Simulation summary

At the DFT-r2SCAN level, ScZr2In (I4/mmm) shows a Drude plasma energy ħΩ_p of 3.33 eV, an rms band velocity at the Fermi level of 3.73 ×10⁵ m/s, a ρ0λ product of 17.4 ×10⁻¹⁶ Ω m², a lowest free-carrier plasma energy of 2.16 eV, a largest intraband plasma frequency of 3.78 eV and a ρλ product along the best axis of 13.3 ×10⁻¹⁶ Ω m².
According to DFT-r2SCAN, Sc4PdPt3 (P4/mmm) has a calculated band gap with SOC of 0.00 eV.
At the DFT-r2SCAN level, the (111) surface of Ti3Sn (Pm-3m) shows an E_surf of 1.45 J/m².
At the DFT-r2SCAN level, YCo2AsN (Cmcm) shows a slope of ln(magnetic moment) vs. ln(volume) of 2.27 and an incompressibility K of 159 GPa.
At the DFT-HSE06 level, Zr2Ge (I4/mcm) shows a minimum optical phonon frequency ω_min at the Γ point (imaginary modes negative) of 128.5 cm^-1.
According to DFT-PBEsol, Ti5C3P2 (R-3m) has an electronic DOS in a window of about ±0.2 eV centered on the Fermi energy of 0.535 states/eV per atom.
According to r2SCAN+rVV10, amorphous O60Bi40 (remark: a learned potential made the glass) has an optical relative permittivity ε_opt of 5.19 and a static permittivity εs of 31.5.
According to DFT-r2SCAN, Nb12Sn3Sb (Pmmm) has a Fermi-level density of states g(EF) in the presence of SOC of 1.43 per eV per atom.